DFT results

Task: estimate the DFT-HSE06 result for LiGa2NbO6 (C2/c).
Answer: theoretical direct gap E_g^dir 4.93 eV and theoretical band gap with SOC 4.93 eV

Q: What does DFT-HSE06 give for Nb(AsF6)F4 (No. 2)?
A: The theoretical direct gap E_g^dir is 7.02 eV and the theoretical band gap with SOC is 7.01 eV.

Task: estimate the DFT-HSE06 result for Zn2OS (No. 122).
Answer: theoretical direct gap E_g^dir 2.56 eV

Q: What does DFT-HSE06 give for RbYSnCl6 (P312)?
A: The theoretical direct gap E_g^dir is 4.82 eV, the theoretical band gap with SOC is 4.59 eV and the theoretical min. direct gap (incl. SOC) is 4.59 eV.

Q: What does DFT-HSE06 give for Ba2Ni2US5 (C2/m)?
A: The theoretical direct gap E_g^dir is 1.23 eV.

Q: What does DFT-HSE06 give for NaU(SO4)2·H2O (No. 154)?
A: The theoretical direct gap E_g^dir is 3.42 eV.

Task: estimate the DFT-HSE06 result for RbMgSb (No. 194).
Answer: theoretical direct gap E_g^dir 1.43 eV and theoretical band gap with SOC 1.23 eV

Q: What does DFT-r2SCAN give for SrCuZnF7 (No. 131)?
A: The theoretical direct gap E_g^dir is 0.96 eV.

Task: estimate the DFT-HSE06 result for MgCdGe2As2P2 (No. 5).
Answer: theoretical direct gap E_g^dir 1.68 eV

Q: What does GW (G₀W₀@r2SCAN) give for SrTa2O6 (No. 62)?
A: The theoretical direct gap E_g^dir is 5.30 eV, the quasiparticle weight at the valence band maximum is 0.76, the Z_CBM is 0.81, the theoretical band gap with SOC is 5.27 eV and the theoretical min. direct gap (incl. SOC) is 5.27 eV.
When it is measured, the band gap is 4.4 eV (orthorhombic).

Task: estimate the DFT-HSE06 result for Na3CrNp2N6 (No. 12).
Answer: theoretical direct gap E_g^dir 1.84 eV

Q: What does DFT-HSE06 give for CuIn5Se4S4 (No. 216)?
A: The theoretical direct gap E_g^dir is 1.14 eV and the theoretical band gap with SOC is 1.01 eV.
In experiments on CuIn5Se4S4 (phase not stated), the band gap is 1.3 eV (film, spray-pyrolysed).

Task: estimate the DFT-HSE06 result for Cu2ZnO4 (No. 88).
Answer: theoretical direct gap E_g^dir 2.04 eV and theoretical band gap with SOC 1.69 eV

Task: estimate the DFT-HSE06 result for K3SbCl7 (No. 8).
Answer: theoretical direct gap E_g^dir 0.97 eV

Task: estimate the DFT-HSE06 result for LiTaTeO6 (No. 146).
Answer: theoretical direct gap E_g^dir 4.72 eV, density ρ 6.71 g/cm3 and decomposition energy (negative if stable) -17 meV per atom

Task: estimate the DFT-HSE06 result for K3MoCl6 (No. 14).
Answer: theoretical direct gap E_g^dir 3.78 eV